| crystal | space group | system | functional | remark | result |
|---|---|---|---|---|---|
| InGa2AsSb2 | P3m1 | -3.6% biaxial strain in the (0001) plane | SevenNet-0 (machine-learned potential) | - | E_strain 16.72 meV per atom; mean in-plane stress σ_∥ (positive = tensile) -2.579 GPa |
| GdCuOSe | P4/nmm | +0.75% uniaxial strain along [100] | MACE-MPA-0 (machine-learned potential) | - | E_strain 0.377 meV per atom; σ (uniaxial, tension positive) 0.940 GPa |
| MnSO4 | Cmcm, orthorhombic | (001) biaxial strain, ε = -2.4% | PET-OMat-S (machine-learned potential) | - | E_strain 6.122 meV per atom; mean in-plane stress σ_∥ (positive = tensile) -3.220 GPa |
| WO3 | Pbcm, orthorhombic | under uniaxial strain of +1.5% in the [100] direction | r²SCAN+SOC | - | E_strain 1.256 meV per atom; σ (uniaxial, tension positive) 1.746 GPa |
| Hg2Zn2S3Te | R3m, rhombohedral | (11-20) biaxial strain, ε = +1% | Stillinger-Weber (force field) | - | E_strain 1.620 meV per atom; mean in-plane stress σ_∥ (positive = tensile) 1.060 GPa |
| Pd5Ag2Cu2Sn3 | Imm2 | +1.2% uniaxial strain along [001] | PET-OMat-S (machine-learned potential) | - | E_strain 0.443 meV per atom; σ (uniaxial, tension positive) 0.716 GPa |
| CN | Pnnm | +1% biaxial strain in the (010) plane | DFT-PBEsol | - | E_strain 3.676 meV per atom; mean in-plane stress σ_∥ (positive = tensile) 9.941 GPa |
| MgGa2Se2Te2 | C2, monoclinic | (100) biaxial strain, ε = +2% | r²SCAN+D3(BJ) | - | E_strain 3.645 meV per atom; mean in-plane stress σ_∥ (positive = tensile) 0.995 GPa |
| GeSi2 | Imma, orthorhombic | (001) biaxial strain, ε = -1% | DFT (LDA) | - | E_strain 2.147 meV per atom; mean in-plane stress σ_∥ (positive = tensile) -1.681 GPa |
| Co4NiAl3 | P4mm, tetragonal | +2.25% shear, axes [001] and [100] | EAM (force field) | doubtful: it relaxed to a cell whose proportions differ from the given one's by over 8% | E_strain 2.600 meV per atom; shear stress σ_s 3.121 GPa |
| Heusler MnCo2Si | Fm-3m, cubic | (001) biaxial strain, ε_∥ = +2.4%, ε_⊥ = 0 | PET-OMat-S (machine-learned potential) | - | E_strain 17.34 meV per atom; mean in-plane stress σ_∥ (positive = tensile) 9.785 GPa |
| stannite Cu2ZnGeSe4 | I-42m | +2% biaxial strain in the (100) plane | CAM-B3LYP | - | E_strain 4.604 meV per atom; mean in-plane stress σ_∥ (positive = tensile) 1.635 GPa |
| RhCo2Ni | Pmm2, orthorhombic | (001) biaxial strain, ε = -0.75% | MACE-MPA-0 (machine-learned potential) | - | E_strain 1.638 meV per atom; mean in-plane stress σ_∥ (positive = tensile) -2.975 GPa |
| Ge3Si6C | Cm, monoclinic | under uniaxial strain of +1.5% in the [001] direction | MACE-MPA-0 (machine-learned potential) | - | E_strain 1.851 meV per atom; σ (uniaxial, tension positive) 2.070 GPa |
| BaSr3Ni4Si4 | I4mm, tetragonal | (100) biaxial strain, ε = +2.25% | DFT-PBEsol | doubtful | E_strain 4.346 meV per atom |
| Ga2Al2BP5 | R3m, rhombohedral | (10-10) biaxial strain, ε = +1% | GFN1-xTB (tight binding) | - | E_strain 1.814 meV per atom; mean in-plane stress σ_∥ (positive = tensile) 1.449 GPa |
| Li2AgAsSeS3 | Cm, monoclinic | (100) biaxial strain, ε = +1.2% | MACE-MPA-0 (machine-learned potential) | - | E_strain 1.083 meV per atom; mean in-plane stress σ_∥ (positive = tensile) 0.635 GPa |
| LuCuO2 | P63/mmc | -1.5% biaxial strain in the (10-10) plane, other dimensions held | DFT-PBEsol | - | E_strain 7.532 meV per atom; mean in-plane stress σ_∥ (positive = tensile) -5.819 GPa |
| Ca4Bi2O | I4/mmm, tetragonal | +4.5% shear, axes [100] and [001] | PET-OMat-S (machine-learned potential) | - | E_strain 4.305 meV per atom; shear stress σ_s 1.139 GPa |
| Al2O3 | Cmc21 | +2% biaxial strain in the (001) plane | rigid-ion Morse (force field) | - | E_strain 4.594 meV per atom; mean in-plane stress σ_∥ (positive = tensile) 3.185 GPa |
| Ca3AlO | Pm-3m, cubic | under uniaxial strain of +1% in the [110] direction | HSE03 | doubtful: the k-mesh, or the interpolation on it, may be too coarse | E_strain 0.757 meV per atom; σ (uniaxial, tension positive) 1.036 GPa |
| GaAl2As3 | I-4m2, tetragonal | uniaxially strained by +2% along [001], zero transverse strain | DFT (r2SCAN) | - | E_strain 3.279 meV per atom; σ (uniaxial, tension positive) 2.300 GPa |
| thortveitite-type Lu2Si2O7 | - | (100) biaxial strain, ε = -1.5% | DFT (r2SCAN) | - | E_strain 3.940 meV per atom; mean in-plane stress σ_∥ (positive = tensile) -3.362 GPa |
| Fe4Ir | I4/m, tetragonal | (100) biaxial strain, ε = +1.2% | DFT-PBEsol | doubtful | E_strain 3.158 meV per atom |
| Pt3AuZn4 | P4/mmm, tetragonal | under uniaxial strain of +1.5% in the [100] direction | MACE-MPA-0 (machine-learned potential) | - | E_strain 1.300 meV per atom; σ (uniaxial, tension positive) 1.766 GPa |
| MgNiTh2N4 | Pmm2, orthorhombic | +1.5% shear, axes [001] and [100] | PET-MAD-S 1.6 (machine-learned potential) | - | E_strain 0.433 meV per atom; shear stress σ_s 0.545 GPa |
| Ti3Mo5 | P4/mmm, tetragonal | (110) biaxial strain, ε_∥ = +2.4%, ε_⊥ = 0 | EAM (force field) | - | E_strain 23.80 meV per atom; mean in-plane stress σ_∥ (positive = tensile) 9.220 GPa |
| SrBiAsO6 | P312, trigonal | (0001) biaxial strain, ε = -2.4% | BLYP | - | E_strain 13.87 meV per atom; mean in-plane stress σ_∥ (positive = tensile) -5.974 GPa |
| Hf3ZrO8 | P-4m2, tetragonal | (110) biaxial strain, ε = -3% | MACE-MPA-0 (machine-learned potential) | - | E_strain 28.28 meV per atom; mean in-plane stress σ_∥ (positive = tensile) -14.33 GPa |
| Pb3MgS4 | P4/mmm, tetragonal | (001) biaxial strain, ε = +3% | MACE-MPA-0 (machine-learned potential) | - | E_strain 14.96 meV per atom; mean in-plane stress σ_∥ (positive = tensile) 2.915 GPa |
| zinc-blende BeSe | - | (110) biaxial strain, ε = -0.8% | DFT (r2SCAN) | - | E_strain 1.343 meV per atom; mean in-plane stress σ_∥ (positive = tensile) -1.504 GPa |
| TiZr3SSe7 | P3m1, trigonal | (0001) biaxial strain, ε = +0.5% | rVV10 | - | E_strain 0.439 meV per atom; mean in-plane stress σ_∥ (positive = tensile) 0.600 GPa |